r2SCAN meta-GGA gives Ca3(SeO3)2I2 in C2/c a field gradient Vzz (Se) of -35.9 ×10²¹ V/m², a field gradient's asymmetry (Se) of 0.17, a field gradient Vzz (I) of 11.0 ×10²¹ V/m², a field gradient's asymmetry (I) of 0.81, a quadrupole coupling size (I) of 183 MHz and a highest NQR line (I) of 49.8 MHz.
r2SCAN meta-GGA predicts that Cs3AgSi4 in Pmmn has a field gradient Vzz (Ag) of -20.2 ×10²¹ V/m² and a field gradient's asymmetry (Ag) of 0.08.
r2SCAN meta-GGA predicts that Nb2Co2Zn in P4/mbm has a field gradient Vzz (Nb) of 6.15 ×10²¹ V/m², a field gradient's asymmetry (Nb) of 0.80, a quadrupole coupling size (Nb) of 47.6 MHz, a highest NQR line (Nb) of 7.50 MHz, a field gradient Vzz (Co) of 5.45 ×10²¹ V/m² and a field gradient's asymmetry (Co) of 0.07.
r2SCAN meta-GGA predicts that Sr3Au3Sn in C2/m has a field gradient Vzz (Sn) of 12.8 ×10²¹ V/m² and a field gradient's asymmetry (Sn) of 0.32.
r2SCAN+rVV10 predicts that Cs2AcScTe4 in P2/m has a field gradient Vzz (Sc) of 0.80 ×10²¹ V/m², a field gradient's asymmetry (Sc) of 0.60, a quadrupole coupling size (Sc) of 4.26 MHz, a highest NQR line (Sc) of 0.879 MHz, a field gradient Vzz (Ac) of -8.58 ×10²¹ V/m² and a field gradient's asymmetry (Ac) of 0.94.
r2SCAN+rVV10 gives Ca(NH3)(H5BN)2 in P2_1/c a field gradient Vzz (Ca) of 3.58 ×10²¹ V/m², a field gradient's asymmetry (Ca) of 0.77, a quadrupole coupling size (Ca) of 3.53 MHz and a highest NQR line (Ca) of 0.709 MHz.
r2SCAN meta-GGA gives Ba2InNbO6 in P4/mmm a field gradient Vzz (Ba) of -1.30 ×10²¹ V/m², a field gradient's asymmetry (Ba) of 0.00, a quadrupole coupling size (Ba) of 7.44 MHz, a highest NQR line (Ba) of 3.72 MHz, a field gradient Vzz (In) of 18.8 ×10²¹ V/m² and a field gradient's asymmetry (In) of 0.00.
r2SCAN meta-GGA gives Sr7ZrSi6O21 in R-3 a field gradient Vzz (Zr) of 3.28 ×10²¹ V/m², a field gradient's asymmetry (Zr) of 0.00, a quadrupole coupling size (Zr) of 14.0 MHz, a highest NQR line (Zr) of 4.19 MHz, a field gradient Vzz (Si) of 3.96 ×10²¹ V/m² and a field gradient's asymmetry (Si) of 0.87.
r2SCAN meta-GGA gives Hf4GeAs3 in P-3m1 a field gradient Vzz (Ge) of 2.48 ×10²¹ V/m², a field gradient's asymmetry (Ge) of 0.00, a quadrupole coupling size (Ge) of 11.7 MHz and a highest NQR line (Ge) of 1.96 MHz.
r2SCAN meta-GGA gives La2PdAu3In4 in P-4m2 a field gradient Vzz (La) of 4.39 ×10²¹ V/m², a field gradient's asymmetry (La) of 0.13, a quadrupole coupling size (La) of 21.8 MHz and a highest NQR line (La) of 4.67 MHz.
r2SCAN meta-GGA predicts that La2RhGe6 in P-3m1 has a field gradient Vzz (La) of 1.05 ×10²¹ V/m², a field gradient's asymmetry (La) of 0.00, a quadrupole coupling size (La) of 5.25 MHz, a highest NQR line (La) of 1.12 MHz, a field gradient Vzz (Rh) of -2.71 ×10²¹ V/m² and a field gradient's asymmetry (Rh) of 0.00.
r2SCAN+rVV10 gives BaLaAuSe2S in Cmcm a field gradient Vzz (Ba) of -1.91 ×10²¹ V/m², a field gradient's asymmetry (Ba) of 0.46, a quadrupole coupling size (Ba) of 10.9 MHz, a highest NQR line (Ba) of 5.64 MHz, a field gradient Vzz (La) of 3.43 ×10²¹ V/m² and a field gradient's asymmetry (La) of 0.89.
r2SCAN meta-GGA gives HfRhGa2 in Cmcm a field gradient Vzz (Ga) of 4.27 ×10²¹ V/m², a field gradient's asymmetry (Ga) of 0.16, a quadrupole coupling size (Ga) of 17.7 MHz and a highest NQR line (Ga) of 8.87 MHz.
r2SCAN meta-GGA predicts that Ni3Te4Se2 in C2/m has a field gradient Vzz (Se) of 16.5 ×10²¹ V/m² and a field gradient's asymmetry (Se) of 0.59.
r2SCAN+U predicts that Ag2Cu2AsO6 in C2/m has a field gradient Vzz (Ag) of -11.2 ×10²¹ V/m², a field gradient's asymmetry (Ag) of 0.39, a field gradient Vzz (Cu) of -15.0 ×10²¹ V/m², a field gradient's asymmetry (Cu) of 0.17, a quadrupole coupling size (Cu) of 80.0 MHz and a highest NQR line (Cu) of 40.2 MHz.
r2SCAN+rVV10 gives KNaSrBr4 in Imma a field gradient Vzz (K) of 1.51 ×10²¹ V/m², a field gradient's asymmetry (K) of 0.17, a quadrupole coupling size (K) of 2.20 MHz, a highest NQR line (K) of 1.10 MHz, a field gradient Vzz (Na) of 0.62 ×10²¹ V/m² and a field gradient's asymmetry (Na) of 0.79.
r2SCAN+rVV10 predicts that BaPb2(BO3)2 in P-3 has a field gradient Vzz (B) of 2.62 ×10²¹ V/m², a field gradient's asymmetry (B) of 0.00, a quadrupole coupling size (B) of 2.57 MHz, a highest NQR line (B) of 1.28 MHz, a field gradient Vzz (O) of 6.57 ×10²¹ V/m² and a field gradient's asymmetry (O) of 0.98.
r2SCAN meta-GGA predicts that PdCu9Au2 in P4/mmm has a field gradient Vzz (Pd) of 0.11 ×10²¹ V/m², a field gradient's asymmetry (Pd) of 0.00, a quadrupole coupling size (Pd) of 1.72 MHz and a highest NQR line (Pd) of 0.516 MHz.
r2SCAN meta-GGA gives MnCr2Se4 in Fd-3m a field gradient Vzz (Mn) of 0.00 ×10²¹ V/m², a field gradient Vzz (Cr) of -0.94 ×10²¹ V/m², a field gradient's asymmetry (Cr) of 0.00, a quadrupole coupling size (Cr) of 3.39 MHz, a highest NQR line (Cr) of 1.70 MHz and a field gradient Vzz (Se) of 1.72 ×10²¹ V/m².
r2SCAN meta-GGA predicts that Zr3SiC2 in P6_3/mmc has a field gradient Vzz (Si) of -8.45 ×10²¹ V/m², a field gradient's asymmetry (Si) of 0.00, a field gradient Vzz (C) of 0.27 ×10²¹ V/m² and a field gradient's asymmetry (C) of 0.00.
r2SCAN meta-GGA predicts that LaPtGeO in P4/nmm has a field gradient Vzz (La) of 8.27 ×10²¹ V/m², a field gradient's asymmetry (La) of 0.00, a quadrupole coupling size (La) of 41.2 MHz, a highest NQR line (La) of 8.83 MHz, a field gradient Vzz (O) of 0.28 ×10²¹ V/m² and a field gradient's asymmetry (O) of 0.00.
r2SCAN meta-GGA predicts that NbRh3 in P6_3/mmc has a field gradient Vzz (Nb) of -2.29 ×10²¹ V/m², a field gradient's asymmetry (Nb) of 0.00, a quadrupole coupling size (Nb) of 17.7 MHz, a highest NQR line (Nb) of 2.96 MHz, a field gradient Vzz (Rh) of 3.87 ×10²¹ V/m² and a field gradient's asymmetry (Rh) of 0.73.
r2SCAN meta-GGA predicts that La6Ni2Rh in P21/c has a field gradient Vzz (Ni) of -6.37 ×10²¹ V/m², a field gradient's asymmetry (Ni) of 0.41, a quadrupole coupling size (Ni) of 25.0 MHz, a highest NQR line (Ni) of 12.8 MHz, a field gradient Vzz (Rh) of 4.85 ×10²¹ V/m² and a field gradient's asymmetry (Rh) of 0.64.
r2SCAN+rVV10 gives Ba2MgUTe5 in Cmc2_1 a field gradient Vzz (Mg) of 1.58 ×10²¹ V/m², a field gradient's asymmetry (Mg) of 0.54, a quadrupole coupling size (Mg) of 7.59 MHz and a highest NQR line (Mg) of 2.17 MHz.